| crystal | space group | method | density of states within about 0.2 eV of the Fermi level [states/eV per atom] |
|---|---|---|---|
| Mg2Hg3S5 | R-3m | rev-vdW-DF2 | 0.331 |